DFT results

compound; symmetry; case; functional; result
Bi2OS2; C2/m; -; rVV10; lowest optical phonon at the zone centre (negative if imaginary) 36.76 cm⁻¹
orthorhombic NbCoRhIr; Pmmm, orthorhombic; -; r2SCAN; "states at the Fermi level per eV per atom of its element (Nb 4d) 0.42; states at the Fermi level per eV per atom of its element (Co 3d) 0.64; states at the Fermi level per eV per atom of its element (Rh 4d) 0.38; states at the Fermi level per eV per atom of its element (Ir 5d) 0.41"
gittinsite (CaZrSi₂O₇); -; O-site N (NO), 2b site (0, 0.23, 0.5); r2SCAN with HSE06 band edges; "transition level above valence band (+1/0) 1.38 eV; transition level below conduction band (+1/0) 5.22 eV; transition level above valence band (0/-1) 2.52 eV; transition level below conduction band (0/-1) 4.08 eV"
YZrCu2; P4/mmm; -; r2SCAN; largest spin moment within a sphere 0.21 μB
tetragonal HgGaAlSe₄; I4̄, tetragonal; -; r2SCAN+rVV10; "mean Bader basin volume (Hg) 25.7 Å³; mean Bader basin volume (Ga) 14.6 Å³; mean Bader basin volume (Al) 6.4 Å³; mean Bader basin volume (Se) 32.9 Å³"
rhombohedral Ca₃ScRh₈; R3m, rhombohedral; -; r2SCAN; "width of hyperbolic range 0.00 eV; mean interband ε2 from 800 to 2500 nm 53"
tetragonal VWMn₂; P4/mmm, tetragonal; -; r2SCAN; "states at the Fermi level per eV per atom of its element (V 3d) 0.44; states at the Fermi level per eV per atom of its element (W 5d) 1.00; states at the Fermi level per eV per atom of its element (Mn 3d) 0.61"
tetragonal Y₂MnPt₃Ga₄; P4̄m2, tetragonal; -; r2SCAN; "plasma frequency 3.39 eV; rms Fermi velocity 3.82 ×10⁵ m/s; resistivity times mean free path 17.5 ×10⁻¹⁶ Ω m²; lowest plasma frequency 2.11 eV; highest plasma frequency 3.88 eV; resistivity times mean free path along best axis 13.4 ×10⁻¹⁶ Ω m²"